Simulation summary

tetragonal In2SbAs [I-42d, tetragonal] by r2SCAN -> conventional cell volume 507.3 Å³, number of formula units Z 4